Simulation summary

Formula	Space group	Functional	Result
orthorhombic CuAuSi	Fmmm	r²SCAN	principal EFG component Vzz at the Cu site -4.56 ×10²¹ V/m²; copper electric field gradient (EFG) asymmetry parameter 0.17; absolute value of the nuclear quadrupole coupling constant of copper 24.3 MHz; position of the highest-frequency peak in the copper NQR spectrum 12.2 MHz; principal EFG component Vzz at the Si site -1.96 ×10²¹ V/m²
LaCo4Ge2	P42/mnm	r²SCAN	principal EFG component Vzz at the La site 2.80 ×10²¹ V/m²; lanthanum electric field gradient (EFG) asymmetry parameter 0.64; absolute value of the nuclear quadrupole coupling constant of lanthanum 14.0 MHz; position of the highest-frequency peak in the lanthanum NQR spectrum 2.86 MHz; principal EFG component Vzz at the Co site 2.42 ×10²¹ V/m²; cobalt electric field gradient (EFG) asymmetry parameter 0.87
YIr2Ga5	Immm	r²SCAN	principal EFG component Vzz at the Y site 12.7 ×10²¹ V/m²; yttrium electric field gradient (EFG) asymmetry parameter 0.44
orthorhombic Ag₂GaS₃	Imm2	r²SCAN	principal EFG component Vzz at the Ag site 3.67 ×10²¹ V/m²; silver electric field gradient (EFG) asymmetry parameter 0.49; principal EFG component Vzz at the Ga site -2.56 ×10²¹ V/m²; gallium electric field gradient (EFG) asymmetry parameter 0.54; absolute value of the nuclear quadrupole coupling constant of gallium 10.6 MHz; position of the highest-frequency peak in the gallium NQR spectrum 5.55 MHz
orthorhombic Ca₃Zn₂Ga₃	Cmcm	r²SCAN	principal EFG component Vzz at the Zn site 3.98 ×10²¹ V/m²; zinc electric field gradient (EFG) asymmetry parameter 0.13; absolute value of the nuclear quadrupole coupling constant of zinc 11.7 MHz; position of the highest-frequency peak in the zinc NQR spectrum 3.51 MHz
La6Sb3AsS2	C2/m	r²SCAN+rVV10	principal EFG component Vzz at the As site 1.19 ×10²¹ V/m²; arsenic electric field gradient (EFG) asymmetry parameter 0.88; absolute value of the nuclear quadrupole coupling constant of arsenic 8.96 MHz; position of the highest-frequency peak in the arsenic NQR spectrum 5.03 MHz; principal EFG component Vzz at the S site -1.06 ×10²¹ V/m²; sulfur electric field gradient (EFG) asymmetry parameter 0.38
rhombohedral Mg₂RhCu₃	R3̄m	r²SCAN	principal EFG component Vzz at the Cu site -7.42 ×10²¹ V/m²; copper electric field gradient (EFG) asymmetry parameter 0.20; absolute value of the nuclear quadrupole coupling constant of copper 39.4 MHz; position of the highest-frequency peak in the copper NQR spectrum 19.9 MHz
trigonal NaAgSnBr₆	P312	r²SCAN+rVV10	principal EFG component Vzz at the Sn site 0.00 ×10²¹ V/m²; principal EFG component Vzz at the Br site 37.6 ×10²¹ V/m²; bromine electric field gradient (EFG) asymmetry parameter 0.45; absolute value of the nuclear quadrupole coupling constant of bromine 280 MHz; position of the highest-frequency peak in the bromine NQR spectrum 145 MHz
triclinic C₆H₅ClN₂O₂	P1̄	r²SCAN+rVV10	principal EFG component Vzz at the Cl site 34.8 ×10²¹ V/m²; chlorine electric field gradient (EFG) asymmetry parameter 0.18; absolute value of the nuclear quadrupole coupling constant of chlorine 68.8 MHz; position of the highest-frequency peak in the chlorine NQR spectrum 34.6 MHz
orthorhombic Ca₂Fe₂Co₃C₄	Fmmm	r²SCAN	principal EFG component Vzz at the Ca site -2.76 ×10²¹ V/m²; calcium electric field gradient (EFG) asymmetry parameter 0.55; absolute value of the nuclear quadrupole coupling constant of calcium 2.73 MHz; position of the highest-frequency peak in the calcium NQR spectrum 0.566 MHz; principal EFG component Vzz at the Fe site -0.75 ×10²¹ V/m²; iron electric field gradient (EFG) asymmetry parameter 0.31
monoclinic Tl₂Cu(SeO₃)₂	C2/m	r²SCAN+U+rVV10	principal EFG component Vzz at the Se site -35.0 ×10²¹ V/m²; selenium electric field gradient (EFG) asymmetry parameter 0.07
hexagonal Hf₄C₂BiSb	P6̄m2	r²SCAN	principal EFG component Vzz at the Sb site -16.2 ×10²¹ V/m²; antimony electric field gradient (EFG) asymmetry parameter 0.00; absolute value of the nuclear quadrupole coupling constant of antimony 213 MHz; position of the highest-frequency peak in the antimony NQR spectrum 63.8 MHz
tetragonal Ba₂RhPd₃Ge₄	P4̄m2	r²SCAN	principal EFG component Vzz at the Ba site -1.93 ×10²¹ V/m²; barium electric field gradient (EFG) asymmetry parameter 0.04; absolute value of the nuclear quadrupole coupling constant of barium 11.0 MHz; position of the highest-frequency peak in the barium NQR spectrum 5.51 MHz
Sr5CaO6	C2/m	r²SCAN	principal EFG component Vzz at the Ca site -0.155 ×10²¹ V/m²; calcium electric field gradient (EFG) asymmetry parameter 0.80; absolute value of the nuclear quadrupole coupling constant of calcium 0.153 MHz; position of the highest-frequency peak in the calcium NQR spectrum 0.031 MHz
hexagonal PdIn₆Bi₂	P6̄2m	r²SCAN+rVV10	principal EFG component Vzz at the Pd site 2.09 ×10²¹ V/m²; palladium electric field gradient (EFG) asymmetry parameter 0.00; absolute value of the nuclear quadrupole coupling constant of palladium 33.3 MHz; position of the highest-frequency peak in the palladium NQR spectrum 9.99 MHz; principal EFG component Vzz at the Bi site -16.0 ×10²¹ V/m²; bismuth electric field gradient (EFG) asymmetry parameter 0.00
orthorhombic Rh₂VGe	Cmcm	r²SCAN	principal EFG component Vzz at the Ge site 10.8 ×10²¹ V/m²; germanium electric field gradient (EFG) asymmetry parameter 0.40; absolute value of the nuclear quadrupole coupling constant of germanium 51.3 MHz; position of the highest-frequency peak in the germanium NQR spectrum 8.43 MHz
trigonal LiHgPaCl₆	P3̄1c	r²SCAN+rVV10	principal EFG component Vzz at the Cl site 3.30 ×10²¹ V/m²; chlorine electric field gradient (EFG) asymmetry parameter 0.90; absolute value of the nuclear quadrupole coupling constant of chlorine 6.52 MHz; position of the highest-frequency peak in the chlorine NQR spectrum 3.67 MHz
trigonal NaTlHfF₆	P3̄1c	r²SCAN	principal EFG component Vzz at the Hf site 5.30 ×10²¹ V/m²; hafnium electric field gradient (EFG) asymmetry parameter 0.00; absolute value of the nuclear quadrupole coupling constant of hafnium 432 MHz; position of the highest-frequency peak in the hafnium NQR spectrum 92.5 MHz; principal EFG component Vzz at the F site 2.84 ×10²¹ V/m²; fluorine electric field gradient (EFG) asymmetry parameter 0.22
monoclinic K₂SrCdF₆	P2₁/c	r²SCAN	principal EFG component Vzz at the K site -1.34 ×10²¹ V/m²; potassium electric field gradient (EFG) asymmetry parameter 0.60; absolute value of the nuclear quadrupole coupling constant of potassium 1.95 MHz; position of the highest-frequency peak in the potassium NQR spectrum 1.03 MHz; principal EFG component Vzz at the Sr site 1.65 ×10²¹ V/m²; strontium electric field gradient (EFG) asymmetry parameter 0.47
orthorhombic Ca₂BiVO₆	Cmc2₁	r²SCAN	principal EFG component Vzz at the Ca site -2.96 ×10²¹ V/m²; calcium electric field gradient (EFG) asymmetry parameter 0.90; absolute value of the nuclear quadrupole coupling constant of calcium 2.92 MHz; position of the highest-frequency peak in the calcium NQR spectrum 0.572 MHz; principal EFG component Vzz at the Bi site -31.0 ×10²¹ V/m²; bismuth electric field gradient (EFG) asymmetry parameter 0.25
hexagonal Sr₆AlSb₂	P6̄2m	r²SCAN+rVV10	principal EFG component Vzz at the Al site -2.69 ×10²¹ V/m²; aluminum electric field gradient (EFG) asymmetry parameter 0.00; absolute value of the nuclear quadrupole coupling constant of aluminum 9.52 MHz; position of the highest-frequency peak in the aluminum NQR spectrum 2.86 MHz; principal EFG component Vzz at the Sb site 5.08 ×10²¹ V/m²; antimony electric field gradient (EFG) asymmetry parameter 0.00
rhombohedral Sc₄PtAg₂In	R3̄m	r²SCAN	principal EFG component Vzz at the Ag site 0.41 ×10²¹ V/m²; silver electric field gradient (EFG) asymmetry parameter 0.00; principal EFG component Vzz at the In site -4.53 ×10²¹ V/m²; indium electric field gradient (EFG) asymmetry parameter 0.00; absolute value of the nuclear quadrupole coupling constant of indium 84.6 MHz; position of the highest-frequency peak in the indium NQR spectrum 14.1 MHz
triclinic MgMn₄Ta₄Nb₄O₂₄	P1	r²SCAN+U	principal EFG component Vzz at the Mg site 0.49 ×10²¹ V/m²; magnesium electric field gradient (EFG) asymmetry parameter 0.49; absolute value of the nuclear quadrupole coupling constant of magnesium 2.36 MHz; position of the highest-frequency peak in the magnesium NQR spectrum 0.679 MHz
monoclinic Sr₃Ga₂Ge₄	C2/m	r²SCAN	principal EFG component Vzz at the Ga site 1.19 ×10²¹ V/m²; gallium electric field gradient (EFG) asymmetry parameter 0.23; absolute value of the nuclear quadrupole coupling constant of gallium 4.93 MHz; position of the highest-frequency peak in the gallium NQR spectrum 2.49 MHz
K8PbTe6	I-42m	r²SCAN+rVV10	principal EFG component Vzz at the K site 0.66 ×10²¹ V/m²; potassium electric field gradient (EFG) asymmetry parameter 0.69; absolute value of the nuclear quadrupole coupling constant of potassium 0.956 MHz; position of the highest-frequency peak in the potassium NQR spectrum 0.514 MHz; principal EFG component Vzz at the Pb site 13.6 ×10²¹ V/m²; lead electric field gradient (EFG) asymmetry parameter 0.00
monoclinic Ga₂SbOCl₇	P2₁/m	r²SCAN+rVV10	principal EFG component Vzz at the Ga site 6.66 ×10²¹ V/m²; gallium electric field gradient (EFG) asymmetry parameter 0.45; absolute value of the nuclear quadrupole coupling constant of gallium 27.6 MHz; position of the highest-frequency peak in the gallium NQR spectrum 14.2 MHz; principal EFG component Vzz at the Sb site -32.2 ×10²¹ V/m²; antimony electric field gradient (EFG) asymmetry parameter 0.65
trigonal InAlRuO₆	P3̄1c	r²SCAN	principal EFG component Vzz at the O site 5.13 ×10²¹ V/m²; oxygen electric field gradient (EFG) asymmetry parameter 0.21; absolute value of the nuclear quadrupole coupling constant of oxygen 3.18 MHz; position of the highest-frequency peak in the oxygen NQR spectrum 0.945 MHz
orthorhombic Y₆RuIr₅	Immm	r²SCAN	principal EFG component Vzz at the Ru site -0.87 ×10²¹ V/m²; ruthenium electric field gradient (EFG) asymmetry parameter 0.24; absolute value of the nuclear quadrupole coupling constant of ruthenium 9.71 MHz; position of the highest-frequency peak in the ruthenium NQR spectrum 2.88 MHz
hexagonal Y₂PdAl₃	P6₃/mmc	r²SCAN	principal EFG component Vzz at the Y site 3.27 ×10²¹ V/m²; yttrium electric field gradient (EFG) asymmetry parameter 0.00; principal EFG component Vzz at the Pd site 0.69 ×10²¹ V/m²; palladium electric field gradient (EFG) asymmetry parameter 0.00; absolute value of the nuclear quadrupole coupling constant of palladium 11.0 MHz; position of the highest-frequency peak in the palladium NQR spectrum 3.30 MHz
orthorhombic MgCoGa	Pmmm	r²SCAN	principal EFG component Vzz at the Mg site 3.12 ×10²¹ V/m²; magnesium electric field gradient (EFG) asymmetry parameter 0.75; absolute value of the nuclear quadrupole coupling constant of magnesium 15.0 MHz; position of the highest-frequency peak in the magnesium NQR spectrum 4.14 MHz; principal EFG component Vzz at the Co site 2.17 ×10²¹ V/m²; cobalt electric field gradient (EFG) asymmetry parameter 0.09
hexagonal Zr₃Pd₂PtAl₃	P6̄2m	r²SCAN	principal EFG component Vzz at the Zr site 2.18 ×10²¹ V/m²; zirconium electric field gradient (EFG) asymmetry parameter 0.68; absolute value of the nuclear quadrupole coupling constant of zirconium 9.29 MHz; position of the highest-frequency peak in the zirconium NQR spectrum 2.59 MHz; principal EFG component Vzz at the Pd site 14.0 ×10²¹ V/m²; palladium electric field gradient (EFG) asymmetry parameter 0.00
Zr2Ta3Ir	P63/mmc	r²SCAN	principal EFG component Vzz at the Zr site -4.87 ×10²¹ V/m²; zirconium electric field gradient (EFG) asymmetry parameter 0.00; absolute value of the nuclear quadrupole coupling constant of zirconium 20.7 MHz; position of the highest-frequency peak in the zirconium NQR spectrum 6.21 MHz; principal EFG component Vzz at the Ta site 9.27 ×10²¹ V/m²